Computed values

[MACE-MPA-0+D3(BJ) (machine-learned potential)] Bi4O7 in P-1: cell volume = 343.9 Å³, number of atoms in the cell = 22
[PBE] TiNbCl6 in Fm-3m: cell volume = 906.5 Å³, number of atoms in the cell = 32
[LDA+U] Pt2GeO6 in C2/m: cell volume (Z = 2) = 197.1 Å³, volume per atom = 10.95 Å³
[r2SCAN+rVV10] alpha-P4S7: cell volume = 1045 Å³, number of formula units Z = 4, volume per atom = 23.75 Å³